Calculated properties

crystal  symmetry  system  functional  result  observed
LuAgMgCl6  P312  -  r2SCAN+rVV10  ρ_calc 3.93 g/cm³; energy relative to competing phases 13 meV/atom; cohesive energy per atom 3.96 eV per atom  -
corundum-type gallium oxide  -  -  r2SCAN meta-GGA  ρ_calc 6.46 g/cm³; cohesive energy per atom 4.91 eV per atom  density 6.44 g/cm³ (corundum, calculated from unit cell); Ga2O3 (β, monoclinic, C2/m): cohesive energy 4.9031 eV per atom (0 K)
CsTlPbO4  #10  -  r2SCAN+rVV10  ρ_calc 7.24 g/cm³; energy relative to competing phases 13 meV/atom; cohesive energy per atom 3.65 eV per atom  -
V3W2Os3  Pmm2  -  r2SCAN meta-GGA  ρ_calc 15.77 g/cm³; cohesive energy per atom 6.98 eV per atom; total DOS at the Fermi energy 0.78 per eV per atom  -
NaAg3O2  #72  -  r2SCAN meta-GGA  ρ_calc 6.61 g/cm³; energy relative to competing phases -34 meV/atom; cohesive energy per atom 3.13 eV per atom  -
RaAu  #225  -  r2SCAN meta-GGA  ρ_calc 8.86 g/cm³; cohesive energy per atom 3.15 eV per atom; total DOS at the Fermi energy 0.558 per eV per atom  -
Sr2ScO3I  #129  -  r2SCAN+rVV10  ρ_calc 4.84 g/cm³; energy relative to competing phases -9 meV/atom; cohesive energy per atom 5.75 eV per atom  -
Fr2ThI4Br2  #12  spin-paired calculation  r2SCAN+rVV10  ρ_calc 5.50 g/cm³  -
Y2ScB4N  #166  -  DFT (PBE)  ρ_calc 4.87 g/cm³; energy relative to competing phases 56 meV/atom; cohesive energy per atom 6.25 eV per atom; total DOS at the Fermi energy 0.26 per eV per atom  -
silver chromium diselenide  #160  -  r2SCAN+rVV10  ρ_calc 6.33 g/cm³; energy relative to competing phases 1 meV/atom; cohesive energy per atom 3.65 eV per atom  -
Sr2MgPt2  #71  -  r2SCAN meta-GGA  ρ_calc 7.94 g/cm³; energy relative to competing phases 9 meV/atom; cohesive energy per atom 4.16 eV per atom; total DOS at the Fermi energy 0.44 per eV per atom  -
Fe3Pd2CuSb3  Cmme  -  r2SCAN meta-GGA  ρ_calc 8.93 g/cm³; energy relative to competing phases 125 meV/atom; cohesive energy per atom 3.83 eV per atom; total DOS at the Fermi energy 0.47 per eV per atom  -
W3Nb  #221  -  DFT (PBEsol)  ρ_calc 16.24 g/cm³; average distance from each atom to its closest neighbor 2.856 angstrom; lattice constant a 4.039 angstrom; ⟨dNN⟩ (Nb site, 12-fold coordination) 2.856 angstrom  -
CaMoO3  #167  -  r2SCAN meta-GGA  ρ_calc 5.11 g/cm³; energy relative to competing phases 58 meV/atom; cohesive energy per atom 5.84 eV per atom; total DOS at the Fermi energy 0.21 per eV per atom  CaMoO3 (perovskite type, Pnma): density 5.171 g/cm³ (X-ray cell volume)
MgInGaS4  #160  -  r2SCAN+rVV10  ρ_calc 3.61 g/cm³; energy relative to competing phases 37 meV/atom; cohesive energy per atom 3.86 eV per atom  -
(NH4)2B4O7  #43  -  r2SCAN+rVV10  ρ_calc 1.81 g/cm³; energy relative to competing phases 26 meV/atom; cohesive energy per atom 5.05 eV per atom  -
Mg2PbXe  #166  -  r2SCAN meta-GGA  ρ_calc 3.59 g/cm³; energy relative to competing phases 315 meV/atom; cohesive energy per atom 1.39 eV per atom  -
LiF3  #167  -  r2SCAN meta-GGA  ρ_calc 2.55 g/cm³; energy relative to competing phases 306 meV/atom  -
Mn2RhAu2  #139  -  r2SCAN meta-GGA  ρ_calc 12.80 g/cm³; cohesive energy per atom 4.10 eV per atom; total DOS at the Fermi energy 0.30 per eV per atom  -
CsRbSe  #129  -  DFT (PBEsol)  ρ_calc 3.69 g/cm³  -
Ba2MnScO5  #55  -  r2SCAN+U  ρ_calc 5.62 g/cm³; energy relative to competing phases 18 meV/atom  -
Ba2RuH4  #139  -  r2SCAN meta-GGA  ρ_calc 5.12 g/cm³; energy relative to competing phases 66 meV/atom; cohesive energy per atom 3.32 eV per atom; total DOS at the Fermi energy 0.03 per eV per atom  -
PtRhSeBr5  #2  -  r2SCAN+rVV10  ρ_calc 6.24 g/cm³; energy relative to competing phases 7 meV/atom; cohesive energy per atom 3.21 eV per atom  -
Th3Co2IrBe3  P-62m  -  r2SCAN meta-GGA  ρ_calc 10.95 g/cm³; energy relative to competing phases 123 meV/atom; cohesive energy per atom 5.36 eV per atom; total DOS at the Fermi energy 0.70 per eV per atom  -